First-principles data

| Formula | Space group | Functional | Result |
|---|---|---|---|
| KIrAsO6 | P312 | r2SCAN | mean Bader charge (K) 0.90 e; mean Bader charge (Ir) 2.25 e; mean Bader charge (As) 2.80 e; mean Bader charge (O) -0.99 e |
| PbZnP₂O₇ | P2₁/c, #14 | r2SCAN | electron Frohlich coupling 4.63; electron polaron binding 219 meV; electron polaron mass 3.7 m_e; mean longitudinal polar phonon 44 meV |